| formula | space group | functional | result |
|---|---|---|---|
| LiGe<sub>3</sub>SbTe<sub>5</sub> | Cm, #8 | r2SCAN | unit cell volume (Z = 2) 564.2 Å³ |
| CuZr<sub>2</sub>Sb<sub>3</sub> | P-4m2, #115 | r2SCAN | unit cell volume (Z = 1) 133.1 Å³; volume per atom 22.18 Å³ |
| TaFeP | Pnma | r2SCAN | unit cell volume 149.2 Å³; number of atoms in the cell 12 |
| PbHfSrBaO<sub>6</sub> | Pmm2, #25 | MACE-MPA-0 (machine-learned potential) | unit cell volume 153.0 Å³; number of atoms in the cell 10 |
| wurtzite AlAs | - | r2SCAN | cell volume 91.46 Å³; number of atoms in the cell 4 |
| Nb4MnRu | Pmma | r2SCAN | volume of the conventional unit cell 191.9 Å³; number of atoms in the cell 12 |
| VBiSrO<sub>5</sub> | Pbca, #61 | r2SCAN+U | conventional cell volume (Z = 8) 1030 Å³ |
| Cd<sub>2</sub>SiO<sub>4</sub> | Fd-3m, #227 | HSE06 | unit cell volume (Z = 8) 656.9 Å³; volume per atom 11.73 Å³ |
| CaFeSiO4 | Pnma | r2SCAN+U | cell volume V (Z = 4) 349.7 Å³; volume per atom 12.49 Å³ |
| Cs2SnI6 | Fm-3m | r2SCAN+rVV10 | unit cell volume 1566 Å³; number of formula units Z 4 |
| Mn7CuN2 | P4/mmm | r2SCAN | unit-cell volume (10 atoms) 124.5 Å³ |
| UYRb<sub>2</sub>S<sub>4</sub> | P2/m, #10 | r2SCAN+rVV10 | volume of the unit cell (Z = 1) 222.4 Å³; volume per atom 27.80 Å³ |